Simulation summary

When the (01-1) surface of RuP3O9 [P-1] (ending in O over P) is calculated with DFT (r2SCAN), the vertical relaxation of surface oxygen (negative towards the centre of the slab) is 0.08 Å.